DFT results

* O8RuSr4Ti (space group #65): GGA-PBEsol (remark: doubtful: two programs disagree under PBEsol) largest spin moment on one atom 1.009 μB
* F6MnSn (space group #2), same cell size and shape as CuSnF6: N12-SX largest spin moment on one atom 4.604 μB
* CoF6W (space group #148): r²SCAN largest spin moment on one atom 2.643 μB
* CaCr2HfO6 (space group #146): TM largest spin moment on one atom 2.670 μB